{"formula": "Rb2CeErSe4", "sg": "P2/m, #10", "xc": "r²SCAN+rVV10 shifted to the HSE06 gap", "refractive index at 589 nm normal to the ab plane": 2.09, "RI at 589 nm (along b)": 2.19, "real part of the refractive index for E ∥ a at 589 nm": 2.20}
{"formula": "Cr3(PO4)2 (chromium(II) phosphate)", "sg": "P2_1/c, #14", "xc": "r²SCAN+U shifted to the HSE06 gap", "n(589 nm) at 20° from c": 1.73, "refractive index at 589 nm in a direction 17° from the a axis": 1.77, "RI at 589 nm (along b)": 1.78}
{"formula": "Mg3Ti2O7", "sg": "Cmc2_1, #36", "xc": "r²SCAN shifted to the HSE06 gap", "real part of the refractive index for E ∥ a at 589 nm": 2.15, "RI at 589 nm (along b)": 2.15, "refractive index for 589 nm light polarised parallel to the c-axis": 2.13}
{"formula": "KInZrCl6", "sg": "P-31c, #163", "xc": "r²SCAN+rVV10 shifted to the HSE06 gap", "refractive index at 589 nm (E ⊥ c)": 1.96, "refractive index for 589 nm light polarised parallel to the c-axis": 1.94}
{"formula": "MgZrV2O6", "sg": "P1", "xc": "r²SCAN+U shifted to the HSE06 gap", "n(589 nm) at 21° from c": 2.16, "principal refractive index at 589 nm (61° from b)": 2.20, "refractive index at 589 nm in a direction 24° from the a axis": 2.25}
{"formula": "Mn5Cr(PO4)6", "sg": "P1, #1", "xc": "r²SCAN+U shifted to the HSE06 gap", "principal refractive index at 589 nm (26° from b)": 2.11, "n(589 nm) at 8° from c": 2.21, "refractive index at 589 nm in a direction 45° from the a axis": 2.28}
{"formula": "PaBr3", "sg": "P-1, #2", "xc": "r²SCAN+rVV10 shifted to the HSE06 gap", "principal refractive index at 589 nm (25° from b)": 1.82, "n(589 nm) at 53° from c": 1.83, "n(589 nm) at 38° from c": 2.27}
{"formula": "CaLaPH2", "sg": "Cmcm", "xc": "r²SCAN shifted to the HSE06 gap", "real part of the refractive index for E ∥ a at 589 nm": 3.50, "RI at 589 nm (along b)": 3.73, "refractive index for 589 nm light polarised parallel to the c-axis": 3.43}
{"formula": "Ba2PI", "sg": "R-3m, #166", "xc": "r²SCAN+rVV10 shifted to the HSE06 gap", "refractive index at 589 nm (E ⊥ c)": 2.72, "refractive index for 589 nm light polarised parallel to the c-axis": 2.67}
{"formula": "Na2PbNpS4", "sg": "P2/m, #10", "xc": "r²SCAN shifted to the HSE06 gap", "refractive index nearly perpendicular to (100) at a wavelength of 589 nm": 2.42, "RI at 589 nm (along b)": 2.71, "n(589 nm) at 4° from c": 2.79}
{"formula": "C8H4O8Pb2", "sg": "P-1, #2", "xc": "r²SCAN+rVV10 shifted to the HSE06 gap", "refractive index at 589 nm in a direction 40° from the a axis": 1.87, "n(589 nm) at 42° from c": 1.90, "principal refractive index at 589 nm (24° from b)": 1.97}
{"formula": "BiReO4(OH)2", "sg": "P1, #1", "xc": "r²SCAN shifted to the HSE06 gap+SOC", "refractive index nearly perpendicular to (100) at a wavelength of 589 nm": 2.24, "principal refractive index at 589 nm (28° from b)": 2.42, "n(589 nm) at 55° from c": 2.54}